With r²SCAN+rVV10, we obtain for Sc3TiN4 (R-3m, #166) a unit cell volume (hexagonal axes) of 257.8 Å³, a number of atoms in the cell of 24 and a volume per atom of 10.74 Å³.
With r²SCAN+rVV10, we obtain for Sc2HfGe7Te12 (C2/m) a unit cell volume (Z = 2) of 1257 Å³ and a volume per atom of 28.56 Å³.
With r2SCAN meta-GGA, we obtain for Ba5Ga2 (Ibam, #72) a unit cell volume of 1175 Å³, a number of formula units Z of 4 and a volume per atom of 41.97 Å³.
With r2SCAN meta-GGA, we obtain for TlMnRhSe3 (R3m, #160) a unit-cell volume (hexagonal axes, 18 atoms) of 421.4 Å³.
Calculations on KBaLaI6 (P-31c, #163) with r2SCAN meta-GGA yield a cell volume V (Z = 2) of 940.7 Å³ and a volume per atom of 52.26 Å³.
Calculations on CdCu2Zn4 (I4/mmm, #139) with GGA-PBEsol yield a conventional cell volume (14 atoms) of 199.6 Å³ and a volume per atom of 14.26 Å³.
Calculations on Sr2TiFeO6 (Fm-3m) with GGA-PBEsol yield a volume of the conventional unit cell (40 atoms) of 444.2 Å³.
With GGA-PBEsol, we obtain for U2Ir2Sn (P4/mbm, #127) a unit-cell volume of 200.5 Å³ and a number of atoms in the cell of 10.
With PET-MAD-S 1.6 (machine-learned potential), we obtain for CaCuMgSi2 (I-4m2, #119) a conventional cell volume (10 atoms) of 184.5 Å³ and a volume per atom of 18.45 Å³.
Calculations on Hf2GaP (P6_3/mmc, #194) with MACE-MPA-0 (machine-learned potential) yield a unit-cell volume of 153.7 Å³ and a number of atoms in the cell of 8.
With r2SCAN meta-GGA, we obtain for Nd4Zn12PbSnGe4 (Pmm2, #25) a volume of the conventional unit cell of 431.0 Å³ and a number of atoms in the cell of 22.
With HISS+SOC, we obtain for In3Ga3NAs5 (Pmm2, #25) a conventional cell volume of 272.3 Å³ and a number of formula units Z of 1.
Calculations on ZnCd3O4 (Pm-3m) with DFT-LDA yield a cell volume V (8 atoms) of 95.19 Å³ and a volume per atom of 11.90 Å³.
Calculations on Zn4InGaO7 (P6_3/mmc, #194) with r2SCAN meta-GGA yield a cell volume V (26 atoms) of 305.8 Å³.
With r2SCAN meta-GGA, we obtain for Ba3Pt2Ga2 (Immm, #71) a conventional cell volume (Z = 2) of 411.9 Å³.
Calculations on SrFe4V2O12 (R3m, #160) with r²SCANh yield a volume of the conventional unit cell (hexagonal axes) of 714.8 Å³ and a number of atoms in the cell of 57.